Computed values

Compound; Space group; Method; Result
BaVF6; C2/m; r2SCAN+U; volume of the unit cell (Z = 2) 225.3 Å³
TaPt6Sb; P21/m; r2SCAN; "unit cell volume 259.7 Å³; number of formula units Z 2"
MoO3; P6/mmm; r2SCAN; volume of the conventional unit cell (12 atoms) 178.5 Å³
CuNbO3; C2/m; PBE; "cell volume V 313.1 Å³; number of atoms in the cell 20"
CuGePSe; R3m; r2SCAN; "cell volume (hexagonal axes) 244.1 Å³; number of atoms in the cell 12"
Fe3CoNi2; Pmmm; optPBE-vdW; "cell volume V 68.28 Å³; number of formula units Z 1"
SnGeS3; P21/c; PBEsol; "unit cell volume (20 atoms) 477.8 Å³; volume per atom 23.89 Å³"
Tl6WO12; R-3; PBEsol; "unit cell volume (hexagonal axes) 775.1 Å³; number of formula units Z 3"
CuHg2BSe3S; P1; r2SCAN; unit cell volume (8 atoms) 173.3 Å³
Ca2Pd7ZnP3; I-4m2; r2SCAN; "unit cell volume 433.9 Å³; number of atoms in the cell 26"
NaTl3OBr2; Imm2; rev-vdW-DF2; conventional cell volume (14 atoms) 428.5 Å³
Sc2Ni8ZnAu; P-4m2; N12; volume of the unit cell (Z = 1) 150.7 Å³